Calculated properties

Task: estimate the r²SCAN+rVV10 result for Ag3NaSSe3Zr (R3m).
Answer: unit cell volume (hexagonal axes, 27 atoms) 716.5 Å³

Task: estimate the MACE-MPA-0 (machine-learned potential) result for Nb4Au (I4/m).
Answer: unit cell volume 180.5 Å³ and number of atoms in the cell 10

Task: estimate the r²SCAN result for B2 AlIr (Pm-3m).
Answer: unit cell volume 26.81 Å³ and number of formula units Z 1

Task: estimate the PET-OMat-S (machine-learned potential) result for IrO6PdSr (P312).
Answer: cell volume (Z = 1) 129.8 Å³

Q: What does r²SCAN+U give for Fe2Mn4O7Zn (C2/m)?
A: The cell volume V (28 atoms) is 296.5 Å³ and the volume per atom is 10.59 Å³.

Task: estimate the PBE+U result for Ca2MnO3F (P4/nmm).
Answer: volume of the unit cell 181.6 Å³, number of formula units Z 2 and volume per atom 12.97 Å³

Task: estimate the MACE-MPA-0 (machine-learned potential) result for CLaSi2W2 (P4/mmm).
Answer: volume of the conventional unit cell 98.91 Å³, number of formula units Z 1 and volume per atom 16.49 Å³

Task: estimate the HSE06 result for GeNiZr half-Heusler.
Answer: unit cell volume (12 atoms) 199.4 Å³

Q: What does SevenNet-0 (machine-learned potential) give for InN5Sc4 (Immm)?
A: The unit-cell volume is 235.1 Å³ and the number of formula units Z is 2.

Task: estimate the r²SCAN+rVV10 result for SnIr2O6 (Pmn21).
Answer: volume of the conventional unit cell (Z = 8) 792.0 Å³

Q: What does HSE06 give for Cu2AlBSe4 (I-4)?
A: The volume of the conventional unit cell is 310.6 Å³, the number of atoms in the cell is 16 and the volume per atom is 19.41 Å³.

Task: estimate the PET-MAD-S 1.6 (machine-learned potential) result for O5TaV (P4/nmm).
Answer: volume of the unit cell (14 atoms) 184.2 Å³

Q: What does PBEsol give for TiTaCu4 (Immm) (remark: doubtful: it relaxed to a cell whose proportions differ from the given one's by over 8%)?
A: The volume of the conventional unit cell is 155.9 Å³, the number of formula units Z is 2 and the volume per atom is 12.99 Å³.

Task: estimate the PW91 result for L10 CuNi.
Answer: unit cell volume (2 atoms) 22.76 Å³ and volume per atom 11.38 Å³

Q: What does PBEsol give for Hf2O6Sn (C2)?
A: The unit cell volume (18 atoms) is 416.2 Å³.

Q: What does rMS-RPBEl give for AgGaZr (F-43m)?
A: The volume of the unit cell (Z = 4) is 245.1 Å³ and the volume per atom is 20.43 Å³.

Task: estimate the vdW-DF result for CuF4Na2 (P2_1/c).
Answer: unit cell volume (Z = 2) 186.8 Å³

Q: What does r²SCAN give for Bi6Nb3O18Sc (P1)?
A: The conventional cell volume (28 atoms) is 391.7 Å³ and the volume per atom is 13.99 Å³.

Q: What does HSE06 give for Sn2Ge (Fm-3m)?
A: The volume of the conventional unit cell (Z = 4) is 332.6 Å³.

Q: What does PBEsol give for RuY2Zn2 (I4/mmm)?
A: The cell volume (10 atoms) is 194.4 Å³.

Q: What does LDA give for AlAs4BGa2 (Cm)?
A: The conventional cell volume (Z = 2) is 316.4 Å³.

Q: What does PET-OMat-S (machine-learned potential) give for BiNdTe (P4/nmm)?
A: The conventional cell volume (Z = 2) is 191.8 Å³ and the volume per atom is 31.97 Å³.

Task: estimate the BLYP result for Br2Hg3Se2 (C2/m) (remark: it relaxed far from the starting structure).
Answer: volume of the unit cell (56 atoms) 2043 Å³ and volume per atom 36.49 Å³

Task: estimate the LDA result for BaIn2Bi (Cmcm).
Answer: volume of the unit cell 484.0 Å³, number of atoms in the cell 16 and volume per atom 30.25 Å³